First-principles data

## ZrTiBr8 [P2]
MACE-MPA-0+D3(BJ) (machine-learned potential) results
volume: 30.8 Å³ per atom

## VKCsS₃ [C2/m]
r2SCAN+rVV10 results
shear modulus: 9.4 GPa
Young's modulus: 24.7 GPa
Poisson ratio: 0.31
density: 2.97 g/cm³
hydrostatic bulk modulus: 21.8 GPa
universal anisotropy index: 3.3

## MgLuScIn [F-43m]
DFT-PBEsol results
remark: without LO-TO splitting
top optical phonon: 241 cm⁻¹

## Zn₉Zr₂Ca [R-3m]
DFT-r2SCAN results
remark: metallic, and in good metals electrons carry most of the heat
bulk over shear modulus: 1.70
longitudinal sound speed: 4.97 km/s
transverse sound speed: 2.85 km/s
mean sound speed: 3.17 km/s
Debye temperature: 369 K
minimum lattice thermal conductivity: 0.91 W/(m K)

## NbHf₄C₅ [I4/m]
HISS results
density of states within about 0.4 eV of the Fermi level: 0.142 states/eV per atom

## SbAs7O12 [P1]
TASK results
remark: doubtful
hole mass (harmonic mean over directions): 2.090 m_e

## full-Heusler GaCrCo₂, double counting: fixed, kelvin: 600
PBEsol+DMFT at 600 K with a fixed double counting, paramagnetic results
paramagnet's gap by DMFT: 0.0 eV
lasting local moment by DMFT: 2.50 μB
instantaneous local moment by DMFT: 3 μB

## Al2SiO5 [Pnnm]
DFT-HSE06 results
calculated smallest direct gap: 6.831 eV
experiment: band gap = 9.2 eV (andalusite, 300 K, normal-incidence specular reflectance)

## Si₇C [P-43m]
DFT-r2SCAN results
share of the positive part of the expansion at 300 K that modes with a negative Grüneisen parameter cancel, by r2SCAN: 15 %
mean linear thermal expansion at 300 K in the full quasi-harmonic approximation by r2SCAN: 3.3 10⁻⁶/K

## TlK₆F₁₂ [R-3]
DFT-r2SCAN results
net spin moment (with spin-orbit coupling): 3.00 μB per formula unit

## Os₂Y [Fd-3m]
PET-OMat-S (machine-learned potential) results
bulk modulus: 205 GPa

## Co₂₀Mn₃B₆ [Fm-3m]
DFT-PBEsol results
transport electron phonon coupling (carriers by spin, minority): 0.62

## Ba₈Sb₃PI₄ [R-3m]
r2SCAN+rVV10 results
calculated band gap with spin-orbit coupling: 1.00 eV

## Pd₇CaTe₂ [I4/mmm]
DFT-r2SCAN results
wavelength (dip in reflectance): 610 nm
reflectance (dip in reflectance): 50 %

## GaIn₁₂Ca₃ [P4/mmm]
DFT-r2SCAN results
plasma frequency: 5.57 eV
rms Fermi velocity: 8.87 ×10⁵ m/s
resistivity times mean free path: 14.8 ×10⁻¹⁶ Ω m²
lowest plasma frequency: 4.16 eV
highest plasma frequency: 6.15 eV
resistivity times mean free path along best axis: 12.4 ×10⁻¹⁶ Ω m²

## Zn₂CaCs₂Te₄ [C2/m]
PET-OMat-S (machine-learned potential) results
volume: 37.3 Å³ per atom